formula, symmetry, functional, result
Cd3Hg2S3Se2, R3m, Stillinger-Weber (force field), lowest ω_opt(Γ) (< 0 if imaginary) 34.91 1/cm
Ca₂PdZn₂P₃, #194, r2SCAN meta-GGA, "abs. cross section per particle volume (small sphere in water, 400–700 nm) 6.6 μm²/μm³; abs. cross section per particle volume (small sphere in water, 700–1350 nm) 8.7 μm²/μm³"
Hf₂NbPt, #123, r2SCAN meta-GGA, bulk elastic modulus 164 GPa
WSe₂ (0001) (P6₃/mmc)/TlInS₂ (0001) (P6₃/mmc), -, r2SCAN+rVV10, interface separation energy 0.21 J m-2; d_min (film–substrate) 3.49 angstrom; dipole potential step across the interface 0.00 eV